Computed values

According to DFT-PBEsol, Cu2O (space group P43212) has a cell volume V (Z = 4) of 149.2 Å³ and a volume per atom of 12.43 Å³.